First-principles data

RPBE gives AlB2-type ZrB<sub>2</sub> a conventional cell volume (Z = 1) of 31.32 Å³. PET-OMat-S (machine-learned potential) predicts that NbRuRhGa in F-43m has a conventional cell volume (16 atoms) of 242.4 Å³. DFT-PBEsol predicts that GeSiC in I4<sub>1</sub>md has a conventional cell volume of 167.3 Å³ and a number of atoms in the cell of 12. MACE-MPA-0 (machine-learned potential) gives SmTe in P6<sub>3</sub>/mmc (remark: doubtful: it relaxed to a cell whose proportions differ from the given one's by over 8%) a conventional cell volume (Z = 2) of 126.2 Å³. DFT-PBEsol predicts that Bi<sub>2</sub>WO<sub>6</sub> in Aea2 has a conventional cell volume of 495.4 Å³ and a number of atoms in the cell of 36. r2SCAN+rVV10 predicts that antiperovskite La<sub>3</sub>SnN has a conventional cell volume (Z = 1) of 131.8 Å³ and a volume per atom of 26.36 Å³. DFT-PBEsol gives Nb3V2 in Fmmm a conventional cell volume of 314.5 Å³ and a number of atoms in the cell of 20. r2SCAN+rVV10 gives KN3 in P2/m a conventional cell volume of 65.24 Å³, a number of formula units Z of 1 and a volume per atom of 16.31 Å³.